Calculated properties

The 189Os Mössbauer spectrum of Gd2RuOsP2O2 (P-4m2) was studied in r2SCAN meta-GGA, where its isomer shift δ at the Os site referred to the iridium-189 source equals 0.31 mm/s.